r2SCAN+rVV10 predicts that the S–Se exchange defect in molybdenum sulfide selenide (MoSeS) (space group P-6m2, no. 187) (charge: 0) has a formation energy of a close antisite pair of -0.13 eV.